r2SCAN+rVV10 run on C₅H₄CuN₂O₄ (P2₁/c, monoclinic) finished: formation enthalpy = -0.53 eV atom⁻¹
r2SCAN+rVV10 run on USb₂O₆ (C2/m, monoclinic) finished: B/G ratio = 1.25, speed of sound (longitudinal) = 3.73 km/s, transverse sound velocity = 2.32 km/s, average sound velocity = 2.56 km/s, T_Debye = 311 K, glass limit of κ_lat = 0.78 W/mK
r2SCAN and r2SCAN+rVV10 run on CsBrF (I4/mmm, tetragonal) finished: ωLO,max = 287 1/cm
DFT (r2SCAN) run on ScZn₁₂ (I4/mmm, tetragonal) finished: G-modulus = 58.1 GPa, Young's modulus = 146 GPa, Poisson ratio = 0.25, ρ_calc = 7.22 g/cc, bulk modulus (K) = 97.3 GPa, AU = 0.18
DFT (r2SCAN) run on Na₂SeO₄ (Cmcm, orthorhombic), under uniaxial strain of +0.75% in the [010] direction finished: longest O–X distance (X = first-shell neighbor) = 1.664 Å, average lateral strain = -0.163 %
DFT (r2SCAN) run on CoCr4Te8 (P-3m1) finished: bulk modulus B = 43 GPa
DFT (r2SCAN) run on Zr₂TiN₄ (Pbam, orthorhombic) finished: calculated direct band gap = 0.16 eV
DFT (r2SCAN) run on CuAl₅Se₈ (C2, monoclinic) finished: bulk modulus B = 46 GPa
DFT (r2SCAN) run on ZnGaAlO4 (Imma) finished: electron–LO-phonon coupling constant αe = 1.29, polaronic binding energy of a conduction electron = 111 meV, electron polaron effective mass = 0.40 m_0, effective LO phonon energy ħω_LO = 84 meV
r2SCAN+rVV10 run on C₁₅H₂₂AlNO (P1̄, triclinic) finished: average QTAIM atomic volume of N = 15.5 Å^3, average QTAIM atomic volume of H = 6.8 Å^3, average QTAIM atomic volume of Al = 4.6 Å^3, average QTAIM atomic volume of C = 11.2 Å^3, average QTAIM atomic volume of O = 12.6 Å^3
DFT (r2SCAN) run on FeB-type ThSi (remark: metallic, and in good metals electrons carry most of the heat) finished: electronic heat conductivity λe at room temperature by the Wiedemann–Franz–Lorenz law = 12 W/mK, B/G ratio = 2.68, speed of sound (longitudinal) = 4.08 km/s, transverse sound velocity = 2.04 km/s, average sound velocity = 2.29 km/s, T_Debye = 235 K, glass limit of κ_lat = 0.54 W/mK
DFT (r2SCAN) run on ScAl3 on InGaP2(001) finished: interfacial energy per unit area (γ_int) = 0.39 J/m²
DFT (r2SCAN) run on Ga₂SSe₂ (Imm2, orthorhombic), -1% (001) biaxial strain finished: calculated bandgap energy = 1.82 eV
r2SCAN+rVV10 run on C₁₂H₁₂AgN₅O₅S (P1̄, triclinic) finished: EFG tensor eigenvalue Vzz for Ag = 17.5 ×10²¹ V/m², EFG asymmetry parameter η at the Ag site = 0.77, EFG tensor eigenvalue Vzz for S = 15.2 ×10²¹ V/m², EFG asymmetry parameter η at the S site = 0.53, modulus of the sulfur nuclear quadrupole coupling e²Qq/h = 25.4 MHz, position of the highest-frequency peak in the sulfur NQR spectrum = 13.3 MHz
DFT (r2SCAN) run on Ag₂CdGeTe₂Se₂ (C2, monoclinic), +0.75% (100) biaxial strain finished: lowest optical phonon frequency at Γ (imaginary shown as negative) = 28.29 1/cm
r2SCAN+rVV10 with HSE06 band edges run on hexagonal GaN(0001)A contacted by fcc Co(111) (remark: this method failed a lab check: a barrier's change between two metals on one substrate) finished: Schottky barrier Φn = 1.47 eV, Schottky barrier Φp = 1.73 eV